Computed values

[r²SCAN] yttrium niobium nitride (Y4NbN5) in C2/m: cell volume V (Z = 2) = 271.2 Å³
[PET-OMat-S (machine-learned potential)] zirconium titanium nitride (ZrTiN) in Pmn21: cell volume V = 86.04 Å³, number of atoms in the cell = 6, volume per atom = 14.34 Å³
[r²SCAN] Cs2Nb3Sn5I in P-6m2: cell volume V = 412.7 Å³, number of formula units Z = 1
[r2SCAN+rVV10] Na4Mg2Sn6B9N9Se16 in P3m1: cell volume V (Z = 1) = 880.4 Å³
[r2SCAN+U] zinc molybdenum oxide (ZnMo2O4) in Fd-3m: cell volume V = 673.1 Å³, number of formula units Z = 8
[GGA-PBEsol] titanium tungsten nitride (TiWN3) in Cmcm: cell volume V (20 atoms) = 199.2 Å³
[HSE] Ir-Cu-Ag compound IrCu4Ag in P3m1: cell volume V = 80.49 Å³, number of atoms in the cell = 6, volume per atom = 13.41 Å³
[r2SCAN+rVV10] potassium zirconium oxide (K2ZrO3) in C2/m: cell volume V (24 atoms) = 365.8 Å³, volume per atom = 15.24 Å³
[SevenNet-l3i5+D3(BJ) (machine-learned potential)] In2Si2O7 in C2/m: cell volume V (22 atoms) = 268.6 Å³
[r²SCAN] Cu2ZrGeS4 in P2/m: cell volume V = 152.6 Å³, number of formula units Z = 1
[GGA-PBE] Hf5NbC3N3 in P3m1: cell volume V (Z = 1) = 143.2 Å³
[GGA-PBE] HfZr3S8 in P-4m2: cell volume V (12 atoms) = 249.1 Å³
[GGA-PBE] cadmium mercury zinc telluride (CdHgZnTe3) in Cm: cell volume V = 408.4 Å³, number of atoms in the cell = 12
[r²SCAN] SnGeSi2O8 in P1: cell volume V = 196.9 Å³, number of formula units Z = 1, volume per atom = 16.41 Å³
[MACE-MPA-0 (machine-learned potential)] sodium magnesium aluminum selenide (NaMg2AlSe4) in I-42m: cell volume V = 433.5 Å³, number of atoms in the cell = 16
[r²SCAN] magnesium tantalum nitride (Mg2TaN3) in Immm: cell volume V = 123.4 Å³, number of atoms in the cell = 12
[PET-MAD-S 1.6 (machine-learned potential)] WPO5 in C2/c (remark: doubtful: it relaxed to a cell whose proportions differ from the given one's by over 8%): cell volume V = 345.6 Å³, number of formula units Z = 4
[GGA-PBEsol] In4Al4PAs7 in R3m: cell volume V (hexagonal axes) = 1203 Å³, number of formula units Z = 3
[PET-OMAD-S+D3(BJ) (machine-learned potential)] BiAlSb2S6 in R3m: cell volume V (hexagonal axes) = 635.3 Å³, number of atoms in the cell = 30
[MS-B86bl] calcium nickel zinc silicide (CaNiZnSi2) in I-4m2: cell volume V (10 atoms) = 163.8 Å³
[MS0] Ru-Ni-Al compound RuNiAl2 in P4/mmm: cell volume V (4 atoms) = 50.18 Å³
[GGA-PBEsol] Ca-Ag-Zn compound Ca2AgZn in P4/mmm: cell volume V (Z = 1) = 95.41 Å³
[GGA-PBE] SrPd2As2 in P4/nmm: cell volume V (Z = 2) = 205.7 Å³
[MACE-MPA-0 (machine-learned potential)] La2FeGaO6 in P4/mmm: cell volume V (10 atoms) = 120.9 Å³